Computed values

| Compound | Space group | System | Theory | Result |
|---|---|---|---|---|
| ZrTaCo2Ir2Zn2 | P-4m2, No. 115 | - | DFT-r2SCAN | Fermi-level density of states g(EF) in the presence of SOC 0.29 per eV per atom; cohesive energy per atom with spin-orbit coupling (SOC) 5.24 eV per atom |
| G-phase Ti6Co7Al16 | - | - | DFT-r2SCAN | Co–Al nearest-neighbor distance 2.39 Å; Ti–Al nearest-neighbor distance 2.70 Å |
| BaCaHg2Ge2 | P-6m2 | 2 + 2 superlattice | PET-MAD-S 1.6 (machine-learned potential) | modulus of rigidity (Hill average) 28.22 GPa; Young's modulus E in the Hill approximation 70.22 GPa; VRH Poisson's ratio 0.244; longitudinal wave velocity of the polycrystalline aggregate 3.348 km/s; transverse sound velocity vt of the polycrystalline aggregate 1.948 km/s; θD from elastic constants 214.7 K |
| Pd(111)/BaSiF6(11-20) junction | - | - | r2SCAN+rVV10 | closest atomic contact across the interface 2.51 Å; interface dipole (ID) 0.37 eV |